Calculated properties

Task: estimate the SevenNet-0 (machine-learned potential) result for La2AuGe3Si3 (space group Amm2).
Answer: volume of the unit cell 394.4 Å³ and number of formula units Z 2

Task: estimate the r2SCAN+rVV10 result for VPdCuP2 (space group Pmm2).
Answer: volume of the unit cell 68.95 Å³ and number of formula units Z 1

Task: estimate the r2SCAN meta-GGA result for Sr3CaTi4O12 (space group C2).
Answer: volume of the unit cell 470.0 Å³, number of formula units Z 2 and volume per atom 11.75 Å³

Q: What does r2SCAN+rVV10 give for AcAlN2 (space group P4/nmm)?
A: The volume of the unit cell (Z = 2) is 112.6 Å³.

Task: estimate the DFT (PBEsol) result for hexagonal Ir3Fe (space group P63/mmc) (remark: not the ground state).
Answer: volume of the unit cell 107.3 Å³ and number of atoms in the cell 8

Q: What does r2SCAN+rVV10 give for rhombohedral Pt3Se4 (space group R-3m)?
A: The volume of the unit cell (hexagonal axes) is 420.6 Å³, the number of atoms in the cell is 21 and the volume per atom is 20.03 Å³.

Task: estimate the HSE06 hybrid DFT result for tetragonal InPO4 (indium(III) phosphate) (space group I41/amd).
Answer: volume of the unit cell 264.1 Å³, number of atoms in the cell 24 and volume per atom 11.00 Å³

Q: What does r2SCAN meta-GGA give for Li2BeCl4 (space group I-42m)?
A: The volume of the unit cell is 304.6 Å³, the number of atoms in the cell is 14 and the volume per atom is 21.76 Å³.

Task: estimate the PET-MAD-S 1.6 (machine-learned potential) result for orthorhombic Hf2ScKO6 (space group Amm2).
Answer: volume of the unit cell (Z = 2) 275.4 Å³

Q: What does HSEsol give for monoclinic Al3Mg3Sb3SO2 (space group Cm)?
A: The volume of the unit cell is 522.7 Å³, the number of formula units Z is 2 and the volume per atom is 21.78 Å³.

Task: estimate the rev-vdW-DF2 result for tetragonal Ga2NbZrSb2 (space group P4mm).
Answer: volume of the unit cell 122.5 Å³, number of atoms in the cell 6 and volume per atom 20.41 Å³

Task: estimate the r2SCAN meta-GGA result for FeAuS2 (space group I-42d).
Answer: volume of the unit cell 325.1 Å³ and number of atoms in the cell 16